{"compound": "hafnium tungsten niobium oxide HfWNb2O8", "space_group": "Pmmm", "method": "MACE-MPA-0 (machine-learned potential)", "remark": "doubtful: it relaxed to a cell whose proportions differ from the given one's by over 8%", "cell volume [Å³]": 150.8, "number of atoms in the cell": 12}
{"compound": "silver copper iodide AgCu5I6", "space_group": "P3m1", "method": "r²SCAN+rVV10", "unit cell volume [Å³]": 324.7, "number of formula units Z": 1}
{"compound": "lanthanum gallium aluminum silicide La2GaAl4Si", "space_group": "Amm2", "method": "PBEsol", "conventional cell volume (Z = 2) [Å³]": 333.3}
{"compound": "TlCdFeF6", "space_group": "P-31c", "method": "r²SCAN+U", "volume of the unit cell [Å³]": 319.1, "number of atoms in the cell": 18}
{"compound": "Mg3SSeTe", "space_group": "Cm", "method": "HSE06", "cell volume V (Z = 2) [Å³]": 326.8}
{"compound": "Ti2O3(OH)2·2H2O", "space_group": "Cm", "method": "r²SCAN+rVV10", "unit-cell volume (Z = 2) [Å³]": 259.8}
{"compound": "SSe2Sn4Te", "space_group": "P2/m", "method": "LDA", "unit cell volume [Å³]": 210.3, "number of formula units Z": 1}
{"compound": "sodium magnesium arsenide NaMgAs", "space_group": "P4/nmm", "method": "r2SCAN", "conventional cell volume [Å³]": 137.3, "number of atoms in the cell": 6, "volume per atom [Å³]": 22.88}
{"compound": "TiNb2B2", "space_group": "P4/mbm", "method": "r2SCAN", "unit cell volume (Z = 2) [Å³]": 122.8}
{"compound": "zircon-type HfO4Si", "method": "MACE-MPA-0 (machine-learned potential)", "unit cell volume [Å³]": 264.1, "number of formula units Z": 4}
{"compound": "Cd2HgSSe2", "space_group": "P3m1", "method": "HSE06", "unit cell volume (6 atoms) [Å³]": 167.7}
{"compound": "Ti-Pd-Pt-In compound Ti3Pd2PtIn3", "space_group": "P-62m", "method": "HSE06", "unit-cell volume [Å³]": 157.9, "number of atoms in the cell": 9}
{"compound": "layered LiMoO2", "space_group": "R-3m", "method": "r²SCAN+rVV10", "unit cell volume (hexagonal axes) [Å³]": 105.6, "number of formula units Z": 3}
{"compound": "In-Sn compound In11Sn4", "space_group": "P42/mnm", "method": "r2SCAN", "volume of the unit cell [Å³]": 814.8, "number of atoms in the cell": 30, "volume per atom [Å³]": 27.16}
{"compound": "tantalum manganese cobalt antimonide TaMnCo2Sb2", "space_group": "I-42d", "method": "PBE", "conventional cell volume [Å³]": 416.4, "number of atoms in the cell": 24}
{"compound": "H5Hf2SiW2", "space_group": "P4/nmm", "method": "r2SCAN", "unit cell volume [Å³]": 196.2, "number of atoms in the cell": 20}
{"compound": "Na7NbO6", "space_group": "R3", "method": "r²SCAN+D3(BJ)-ATM", "unit cell volume (hexagonal axes, 42 atoms) [Å³]": 536.2}
{"compound": "calcium nitride Ca2N", "space_group": "R-3m", "method": "BLYP", "unit cell volume (hexagonal axes) [Å³]": 221.7, "number of formula units Z": 3}
{"compound": "Pt3S5Se5Zr2", "space_group": "P3m1", "method": "r²SCAN+D3(BJ)", "volume of the conventional unit cell [Å³]": 325.1, "number of atoms in the cell": 15}
{"compound": "sodium aluminum telluride NaAlTe2", "space_group": "I-42d", "method": "r²SCAN+rVV10", "cell volume V (Z = 4) [Å³]": 527.4, "volume per atom [Å³]": 32.96}
{"compound": "SrZn2In", "space_group": "F-43m", "method": "HISS", "volume of the conventional unit cell (16 atoms) [Å³]": 373.6}
{"compound": "B2KNbO6", "space_group": "Pmn21", "method": "HSE06+D3", "unit cell volume (Z = 2) [Å³]": 263.4}
{"compound": "gallium aluminum arsenide GaAl2As3", "space_group": "C222", "method": "LDA", "unit cell volume (24 atoms) [Å³]": 536.9}
{"compound": "ZrAs", "space_group": "R3m", "method": "LDA", "unit-cell volume (hexagonal axes) [Å³]": 234.8, "number of atoms in the cell": 12}